SOGGA predicts that LaMnSi2 [Cmcm] has a unit cell volume of 284.1 Å³ and a number of atoms in the cell of 16.

DFT-PBEsol predicts that Ba1 Cd3 Mg2 [P4/mmm, no. 123] has a unit-cell volume (6 atoms) of 148.6 Å³.

HISS predicts that In3 Mn2 Y3 [P-62m, no. 189] (remark: doubtful) has a conventional cell volume (Z = 1) of 203.5 Å³ and a volume per atom of 25.44 Å³.

r²SCAN+rVV10 gives Ho2 Lu1 S6 Sc1 [R3, no. 146] a volume of the conventional unit cell (hexagonal axes) of 726.0 Å³ and a number of atoms in the cell of 30.

DFT (r2SCAN) gives silver gallium ditelluride [C2/m, no. 12] a cell volume V (Z = 2) of 198.1 Å³.

optB88-vdW predicts that Hf2 S2 Se4 Sn1 [C2, no. 5] has a volume of the unit cell of 462.8 Å³ and a number of atoms in the cell of 18.

DFT-PBE gives Al2 H1 [R-3m, no. 166] a unit cell volume (hexagonal axes, 9 atoms) of 106.8 Å³.

DFT (r2SCAN) predicts that Mg2Ge2As3P [C2] has a unit cell volume of 383.5 Å³, a number of formula units Z of 2 and a volume per atom of 23.97 Å³.

r²SCAN+D3(BJ) gives C1 Si6 Sn3 [Imm2, no. 44] a cell volume (Z = 2) of 430.5 Å³.

DFT (r2SCAN) gives Al2 Pb1 Pt1 Sr1 [I4mm, no. 107] a cell volume V of 229.5 Å³ and a number of formula units Z of 2.

DFT-PBEsol predicts that Ta2 Ti1 W2 [P-1, no. 2] has a unit cell volume of 82.31 Å³ and a number of atoms in the cell of 5.

vdW-DF3-opt2 predicts that InGa2Se3 [P-31m] has a cell volume (12 atoms) of 318.6 Å³.

MACE-MPA-0 (machine-learned potential) gives Pt4 Rh4 W1 [I4/mmm, no. 139] a unit cell volume (18 atoms) of 269.2 Å³ and a volume per atom of 14.95 Å³.

r²SCAN+D3(BJ) gives Ag2 Cl6 Na1 P1 [R3, no. 146] (remark: doubtful) a unit cell volume (hexagonal axes) of 844.6 Å³ and a number of atoms in the cell of 30.

r²SCAN+U predicts that Ge1 Ni1 O6 W1 [P2/c, no. 13] has a cell volume V (Z = 8) of 731.5 Å³.

DFT (r2SCAN) predicts that C4 Mo1 Si3 [P3m1, no. 156] has a volume of the conventional unit cell of 88.05 Å³ and a number of atoms in the cell of 8.